Simulation summary

Measurements on TeO2 (phase not stated) find a refractive index of 2.26 (at 633 nm, circularly polarised light). rev-vdW-DF2 gives tellurium dioxide (space group P42/mbc) an absorption edge at α = 10 μm⁻¹ of 3.414 eV, a reflectance (589 nm) of 18.57 %, a real refractive index (589 nm) of 2.515, an extinction coefficient at 589 nm of 0.000, a real refractive index (193 nm) of 1.815 and an extinction coefficient at 193 nm of 1.614. When unstrained MgSiO3 (enstatite (orthorhombic)) is measured, the refractive index is 1.65 (at 589 nm, single value). revTPSS gives high-pressure clinoenstatite (magnesium metasilicate) (+2% biaxial strain in the (100) plane, other dimensions held) an absorption edge at α = 10 μm⁻¹ of 6.416 eV, a reflectance (589 nm) of 6.985 %, a real refractive index (589 nm) of 1.718, an extinction coefficient at 589 nm of 0.000, a real refractive index (193 nm) of 1.972 and an extinction coefficient at 193 nm of 0.154. In experiments on AgInTe2 (chalcopyrite, I-42d), the refractive index is 3.4. PBEsol predicts that AgInTe2 (space group Pna21) has an absorption edge at α = 10 μm⁻¹ of 1.571 eV, a reflectance (589 nm) of 34.39 %, a real refractive index (589 nm) of 3.489, an extinction coefficient at 589 nm of 1.059, a real refractive index (193 nm) of 1.225 and an extinction coefficient at 193 nm of 1.929. HSE06 predicts that Ba2SrIn3Sn3H3 (space group R3) has an absorption edge at α = 10 μm⁻¹ of 1.701 eV, a reflectance (589 nm) of 44.20 %, a real refractive index (589 nm) of 4.705, an extinction coefficient at 589 nm of 1.087, a real refractive index (193 nm) of 0.796 and an extinction coefficient at 193 nm of 1.813. r2SCAN predicts that YScIn2N4 (space group I-4m2) has an absorption edge at α = 10 μm⁻¹ of 2.907 eV, a reflectance (589 nm) of 27.39 %, a real refractive index (589 nm) of 3.190, an extinction coefficient at 589 nm of 0.133, a real refractive index (193 nm) of 2.095 and an extinction coefficient at 193 nm of 2.019. HSE06 predicts that Ga2Al4As5P (space group P3m1) has an absorption edge at α = 10 μm⁻¹ of 3.295 eV, a reflectance (589 nm) of 27.98 %, a real refractive index (589 nm) of 3.245, an extinction coefficient at 589 nm of 0.064, a real refractive index (193 nm) of 1.905 and an extinction coefficient at 193 nm of 3.033. RS-DDH gives CsAgCdSe2 (space group I-4m2) an absorption edge at α = 10 μm⁻¹ of 3.006 eV, a reflectance (589 nm) of 19.63 %, a real refractive index (589 nm) of 2.573, an extinction coefficient at 589 nm of 0.196, a real refractive index (193 nm) of 2.573 and an extinction coefficient at 193 nm of 1.369.